Simulation summary

| Formula | Space group | Theory | Remark | Result |
|---|---|---|---|---|
| tetragonal Fe$_{4}$GaAl$_{3}$ | I4/mmm, no. 139 | r2SCAN | - | total magnetic moment 0.00 μB/formula unit |
| tetragonal Co$_{2}$Pt$_{4}$AuNi | P4mm, no. 99 | HSE06 | another spin order may be lower | net moment per formula unit 6.79 μB |
| cubic NbTc$_{2}$Ga | Fm$\bar{3}$m, no. 225 | r2SCAN | the magnetic order is undecided | total magnetic moment per formula unit 0.8 μB |
| tetragonal Sr$_{2}$GaRuO$_{6}$ | P4/mmm, no. 123 | r2SCAN | - | total spin moment per formula unit 0.00 μB |
| orthorhombic BOF | Pmc2$_{1}$, no. 26 | r²SCAN+D4 | - | net magnetic moment 0.00 μB per formula unit |
| orthorhombic Ga$_{2}$SbAsSe$_{2}$ | Pbam, no. 55 | r2SCAN | - | net magnetic moment 0.00 μB/formula unit |
| Nb3Al2C | P4132 | PBEsol | - | magnetic moment 0.00 μB per formula unit |
| trigonal Eu$_{2}$O$_{2}$Te | P$\bar{3}$m1, no. 164 | PBEsol+SOC | another spin order may be lower | total spin moment 12.49 μB per formula unit |